C17Fe5PtO16 (space group P-1, No. 2) was studied in r²SCAN+D3(BJ), where its volume of the unit cell equals 1116 Å³ and its number of atoms in the cell equals 78. Ta2MoTc (space group Fm-3m) was studied in r2SCAN, where its volume of the unit cell equals 260.5 Å³ and its number of formula units Z equals 4. GaBAsSb (space group Pmm2) was studied in PBEsol, where its volume of the unit cell (4 atoms) equals 81.16 Å³ and its volume per atom equals 20.29 Å³. CaHf2GeO7 (space group Cmcm, No. 63) was studied in r2SCAN, where its volume of the unit cell equals 498.1 Å³ and its number of atoms in the cell equals 44. Within HSE06, Cd2C (space group Fm-3m, No. 225) is found to have a volume of the unit cell of 197.1 Å³ and a number of formula units Z of 4. Within LDA, MgHfN2 (space group I41/amd, No. 141) is found to have a volume of the unit cell (16 atoms) of 171.7 Å³ and a volume per atom of 10.73 Å³. MoFeSn (space group P63/mmc, No. 194) was studied in PBEsol, where its volume of the unit cell equals 91.75 Å³ and its number of atoms in the cell equals 6. Within r²SCAN+rVV10, NaAuTe (space group P63/mmc, No. 194) is found to have a volume of the unit cell of 154.4 Å³, a number of atoms in the cell of 6 and a volume per atom of 25.74 Å³. CoPt2Rh12 (space group I4/m, No. 87) was studied in PET-OMat-S (machine-learned potential), where its volume of the unit cell (Z = 2) equals 422.2 Å³ and its volume per atom equals 14.07 Å³. Within PET-MAD-S 1.6 (machine-learned potential), TiTaGe2As2 (space group P4mm) is found to have a volume of the unit cell of 101.0 Å³ and a number of atoms in the cell of 6. Within PBEsol, TiWNiCu (space group Pm) is found to have a volume of the unit cell of 106.8 Å³ and a number of atoms in the cell of 8. Within r²SCANh, LaAsTe (space group Pnma, No. 62) is found to have a volume of the unit cell of 345.8 Å³ and a number of formula units Z of 4. Within r2SCAN, Sr3CaZn4O8 (space group Pm) is found to have a volume of the unit cell of 214.8 Å³, a number of atoms in the cell of 16 and a volume per atom of 13.43 Å³. LiAl2B6 (space group P6/mmm) was studied in PBE, where its volume of the unit cell (9 atoms) equals 75.69 Å³ and its volume per atom equals 8.410 Å³. Within HSE06, RbCsPdC2 (space group P3m1) is found to have a volume of the unit cell (5 atoms) of 142.3 Å³. WMo2 (space group Fmmm, No. 69) was studied in vdW-DF-cx, where its volume of the unit cell equals 187.7 Å³, its number of formula units Z equals 4 and its volume per atom equals 15.64 Å³. Within r2SCAN, Rb2ZnTiO4 (space group Pc) is found to have a volume of the unit cell (Z = 2) of 280.0 Å³. Within PBEsol, LiNa2CuO2 (space group I4/mmm) is found to have a volume of the unit cell (Z = 2) of 167.0 Å³. Within r²SCAN+rVV10, H2SO5 (space group Pbca) is found to have a volume of the unit cell of 651.5 Å³ and a number of atoms in the cell of 64. Within PBE, ordered CdTe0.25Se0.75 (space group P-43m, No. 215) is found to have a volume of the unit cell of 250.3 Å³ and a number of atoms in the cell of 8. Sc5Sn3 (space group I4/mcm, No. 140) was studied in r2SCAN, where its volume of the unit cell equals 745.3 Å³ and its number of atoms in the cell equals 32. YPd2Sb (space group P63/mmc) was studied in SevenNet-0 (machine-learned potential), where its volume of the unit cell (8 atoms) equals 165.8 Å³ and its volume per atom equals 20.73 Å³. Within r2SCAN, Ba6N3Br2F (space group C2/m, No. 12) is found to have a volume of the unit cell (24 atoms) of 664.8 Å³ and a volume per atom of 27.70 Å³. Within r2SCAN, Ag3AsS4 (space group Pmn21, No. 31) is found to have a volume of the unit cell of 361.4 Å³ and a number of atoms in the cell of 16. Within r²SCAN+rVV10, AgAl2Te3I (space group Cm, No. 8) is found to have a volume of the unit cell (14 atoms) of 459.3 Å³ and a volume per atom of 32.81 Å³. Within PBEsol, alpha-KHF2 (space group I4/mcm, No. 140) is found to have a volume of the unit cell of 213.9 Å³ and a number of atoms in the cell of 16. Within HSE12, CoCu (space group P63/mmc, No. 194) is found to have a volume of the unit cell of 47.38 Å³ and a number of formula units Z of 2. HfGeO4 (space group I41/a, No. 88) was studied in r²SCAN+rVV10, where its volume of the unit cell equals 246.2 Å³ and its number of formula units Z equals 4. Within SevenNet-0 (machine-learned potential), Y4Bi2NbSbS14 (space group C2/m) is found to have a volume of the unit cell of 1077 Å³ and a number of formula units Z of 2. Mg2WPd9 (space group P4/mmm, No. 123) was studied in PBEsol, where its volume of the unit cell (Z = 1) equals 177.7 Å³ and its volume per atom equals 14.81 Å³. Within r2SCAN, RhIrAl2 (space group Fm-3m, No. 225) is found to have a volume of the unit cell of 213.0 Å³, a number of formula units Z of 4 and a volume per atom of 13.31 Å³. TiZrGe (space group P4/nmm) was studied in r2SCAN, where its volume of the unit cell (6 atoms) equals 110.9 Å³.